First-principles data

* Pr3Ru2Ge2 [Pbcm]: r²SCAN 4p orbital population per Ge atom (occupied states) 2.9, Ge 4p-band center vs. E_F (occupied states) -2.53 eV
* tetragonal Pd2HfSb [P4/mmm]: r²SCAN 5p orbital population per Sb atom (occupied states) 3.4, Sb 5p-band center vs. E_F (occupied states) -3.88 eV
* C15H22AlNO [P-1]: r²SCAN+rVV10 2p orbital population per C atom (occupied states) 3.0, C 2p-band center vs. VBM (occupied states) -4.03 eV, 2p orbital population per O atom (occupied states) 4.4, O 2p-band center vs. VBM (occupied states) -4.98 eV
* Ba2SrIn2 [P-3m1]: r²SCAN 5p orbital population per Ba atom (occupied states) 6.0, Ba 5p-band center vs. E_F (occupied states) -14.54 eV, 5s orbital population per In atom (occupied states) 1.7, In 5s-band center vs. E_F (occupied states) -5.20 eV, 5p orbital population per In atom (occupied states) 2.9, In 5p-band center vs. E_F (occupied states) -1.19 eV
* triclinic lithium lanthanum double tungstate [P-1]: r²SCAN 5d orbital population per La atom (occupied states) 1.0, La 5d-band center vs. VBM (occupied states) -2.74 eV, 4f orbital population per La atom (occupied states) 0.2, La 4f-band center vs. VBM (occupied states) -1.69 eV, 5d orbital population per W atom (occupied states) 3.1, W 5d-band center vs. VBM (occupied states) -3.73 eV
* Li2EuGeS4 [I-42m]: r²SCAN 5d orbital population per Eu atom (occupied states) 1.3, 4f orbital population per Eu atom (occupied states) 7.0, Eu 4f-band center vs. VBM (occupied states) -0.06 eV, 4s orbital population per Ge atom (occupied states) 1.2, Ge 4s-band center vs. VBM (occupied states) -11.68 eV, 4p orbital population per Ge atom (occupied states) 2.2
* monoclinic Na3TiV2O6 [C2/m]: r²SCAN+U 3d orbital population per Ti atom (occupied states) 1.9, Ti 3d-band center vs. VBM (occupied states) -5.44 eV, 3d orbital population per V atom (occupied states) 3.3, V 3d-band center vs. VBM (occupied states) -1.98 eV, 2p orbital population per O atom (occupied states) 5.1, O 2p-band center vs. VBM (occupied states) -4.67 eV
* CsRb2K2ReO6 [C2/m]: r²SCAN 5p orbital population per Cs atom (occupied states) 5.9, Cs 5p-band center vs. VBM (occupied states) -7.84 eV, 4p orbital population per Rb atom (occupied states) 5.9, Rb 4p-band center vs. VBM (occupied states) -10.38 eV, 3p orbital population per K atom (occupied states) 6.0, K 3p-band center vs. VBM (occupied states) -12.18 eV